Computed values

We ran r²SCAN on Tb3Ni6Al2 (Im-3m, #229) and found that its imaginary part of the interband dielectric function at 0.5 eV is 96, its imaginary part of the interband dielectric function at 0.75 eV is 63, its imaginary part of the interband dielectric function at 1 eV is 35, its imaginary part of the interband dielectric function at 1.25 eV is 26, its imaginary part of the interband dielectric function at 1.5 eV is 27 and its imaginary part of the interband dielectric function at 2 eV is 27.
When Pa2InSb3 (P-4m2, #115) is calculated with r²SCAN+rVV10, the imaginary part of the interband dielectric function at 3 eV is 11 and the imaginary part of the interband dielectric function at 5 eV is 12.